Simulation summary

| Formula | Symmetry | Functional | Result |
|---|---|---|---|
| SnCuDy$_{3}$Se$_{7}$ | #173 | r2SCAN | unit-cell volume 582.7 Å³; number of atoms in the cell 24 |
| RhSn2 | I4/mcm | SCAN | unit-cell volume (12 atoms) 232.9 Å³ |
| TiWSi | Pnma | PET-OMat-S (machine-learned potential) | unit-cell volume (12 atoms) 184.2 Å³; volume per atom 15.35 Å³ |
| ScNiCaO$_{4}$ | #2 | r2SCAN+U | unit-cell volume 303.2 Å³; number of atoms in the cell 28; volume per atom 10.83 Å³ |
| MoGa4 | F-43m | r2SCAN | unit-cell volume 1336 Å³; number of formula units Z 16 |
| La4GeSe3 | I4/mmm | PBEsol | unit-cell volume (Z = 2) 445.9 Å³ |
| VCaO$_{3}$ | #63 | r2SCAN | unit-cell volume 336.0 Å³; number of formula units Z 4; volume per atom 16.80 Å³ |
| SeO$_{2}$ | #1 | r2SCAN+D3(BJ) | unit-cell volume 94.28 Å³; number of formula units Z 2 |
| Ga$_{2}$In$_{2}$NAs$_{3}$ | #156 | PBEsol | unit-cell volume 178.8 Å³; number of atoms in the cell 8 |
| TaO$_{5}$As | #62 | r2SCAN | unit-cell volume (Z = 4) 432.3 Å³; volume per atom 15.44 Å³ |
| NaBGeO$_{4}$ | #82 | HSE06 | unit-cell volume 160.3 Å³; number of atoms in the cell 14 |
| MgYNaCl$_{6}$ | #5 | r2SCAN+rVV10 | unit-cell volume 473.9 Å³; number of atoms in the cell 18 |
| CrAs | #194 | r2SCAN | unit-cell volume (4 atoms) 66.84 Å³ |
| BaCaMgTeO6 | F-43m | PBE | unit-cell volume (Z = 4) 522.7 Å³ |
| Ti$_{2}$ZrS$_{3}$Se$_{3}$ | #8 | r2SCAN+D3(BJ) | unit-cell volume 392.7 Å³; number of atoms in the cell 18 |
| Y2ScAlN4 | R-3m | LDA | unit-cell volume (hexagonal axes) 281.3 Å³; number of formula units Z 3 |
| Al$_{12}$Ag$_{2}$Sr$_{7}$O$_{24}$ | #160 | r2SCAN | unit-cell volume (hexagonal axes, 135 atoms) 2549 Å³ |
| MgRh3B | Amm2 | r2SCAN | unit-cell volume 132.1 Å³; number of formula units Z 2 |
| K2PtCl6-type WRb$_{2}$Cl$_{6}$ | - | PBEsol | unit-cell volume 952.1 Å³; number of formula units Z 4 |
| W$_{2}$SeS$_{2}$Te | #1 | SevenNet-0+D3(BJ) (machine-learned potential) | unit-cell volume 239.5 Å³; number of formula units Z 2 |
| PbFe$_{2}$Ca$_{2}$O$_{7}$ | #36 | PBE+U | unit-cell volume 599.0 Å³; number of formula units Z 4 |
| GaIn$_{2}$Y$_{6}$P$_{3}$ | #12 | PET-OMat-S (machine-learned potential) | unit-cell volume (24 atoms) 617.0 Å³ |
| NbP | Fm-3m | MACE-MPA-0 (machine-learned potential) | unit-cell volume (8 atoms) 121.5 Å³ |
| VNb$_{2}$Ti$_{2}$N$_{5}$ | #107 | PBEsol | unit-cell volume (20 atoms) 193.9 Å³; volume per atom 9.696 Å³ |
| Rh$_{3}$V | #221 | LDA | unit-cell volume 52.15 Å³; number of atoms in the cell 4; volume per atom 13.04 Å³ |
| ordered AuI$_{0.5}$Br$_{0.5}$ | #67 | r2SCAN+rVV10 | unit-cell volume 473.1 Å³; number of atoms in the cell 16 |
| CrMgSi$_{2}$O$_{6}$ | #15 | r2SCAN+U+rVV10 | unit-cell volume (40 atoms) 417.2 Å³; volume per atom 10.43 Å³ |
| Rh$_{3}$ThB | #194 | r2SCAN | unit-cell volume (Z = 2) 155.4 Å³; volume per atom 15.54 Å³ |
| Hf$_{2}$SiN | #194 | r2SCAN | unit-cell volume 118.0 Å³; number of formula units Z 2 |
| D022 Ni$_{3}$Nb | - | r2SCAN | unit-cell volume 96.43 Å³; number of atoms in the cell 8; volume per atom 12.05 Å³ |
| SnSc$_{3}$ | #221 | SevenNet-0 (machine-learned potential) | unit-cell volume 92.18 Å³; number of atoms in the cell 4 |
| Cu$_{2}$CaBa$_{2}$Tl$_{2}$O$_{8}$ | #139 | r2SCAN0 | unit-cell volume 440.4 Å³; number of atoms in the cell 30; volume per atom 14.68 Å³ |